Mg₃Zn₁₁ (Immm); DFT-r2SCAN; energy above hull (E_hull): 60 meV per atom; crystal binding energy relative to isolated atoms: 1.57 eV atom⁻¹; Fermi-level density of states: 0.26 per eV per atom; unrenormalized Sommerfeld coefficient γ0: 8.5 mJ/(mol K²); mass density: 5.91 g/cm^3
FrCm₂Cl₈ (Cmmm); r2SCAN+rVV10; energy above hull (E_hull): 18 meV per atom; Fermi-level density of states: 0.04 per eV per atom; unrenormalized Sommerfeld coefficient γ0: 0.12 ×10⁻⁴ k_B/K per atom; mass density: 5.35 g/cm^3; total moment μ_tot: 0.00 μB per formula unit; ΔHf (incl. SOC): -2.337 eV atom⁻¹
Li3Pt2Si (I41/amd); DFT-r2SCAN; energy above hull (E_hull): 1 meV per atom; crystal binding energy relative to isolated atoms: 4.20 eV atom⁻¹; Fermi-level density of states: 0.25 per eV per atom; unrenormalized Sommerfeld coefficient γ0: 3.60 mJ/(mol K²); mass density: 9.35 g/cm^3; ΔHf (incl. SOC): -0.720 eV atom⁻¹
TaCoNi₄ (P6/mmm); DFT-r2SCAN; energy above hull (E_hull): 139 meV per atom; crystal binding energy relative to isolated atoms: 5.31 eV atom⁻¹; Fermi-level density of states: 0.51 per eV per atom; unrenormalized Sommerfeld coefficient γ0: 7.20 mJ/(mol K²); mass density: 11.41 g/cm^3; ΔHf (incl. SOC): -0.099 eV atom⁻¹
AgNi4S8 (F-43m); DFT-r2SCAN; energy above hull (E_hull): 96 meV per atom; crystal binding energy relative to isolated atoms: 3.78 eV atom⁻¹; Fermi-level density of states: 0.41 per eV per atom; unrenormalized Sommerfeld coefficient γ0: 12.6 mJ/(mol K²); mass density: 4.41 g/cm^3
Mg₃ZnIn₂ (P4/mmm); DFT-r2SCAN; energy above hull (E_hull): 37 meV per atom; crystal binding energy relative to isolated atoms: 2.00 eV atom⁻¹; Fermi-level density of states: 0.36 per eV per atom; unrenormalized Sommerfeld coefficient γ0: 5.04 mJ/(mol K²); mass density: 4.86 g/cm^3
Ca2MgTcO6 (P21/c); DFT-r2SCAN; energy above hull (E_hull): 0.0 meV per atom; crystal binding energy relative to isolated atoms: 5.52 eV atom⁻¹; Fermi-level density of states: 0.16 per eV per atom; unrenormalized Sommerfeld coefficient γ0: 3.8 mJ/(mol K²); mass density: 4.35 g/cm^3
YbOsSi (P4/nmm); DFT-r2SCAN; energy above hull (E_hull): 4 meV per atom; crystal binding energy relative to isolated atoms: 5.56 eV atom⁻¹; Fermi-level density of states: 0.91 per eV per atom; unrenormalized Sommerfeld coefficient γ0: 6.45 mJ/(mol K²); mass density: 11.25 g/cm^3; ΔHf (incl. SOC): -0.623 eV atom⁻¹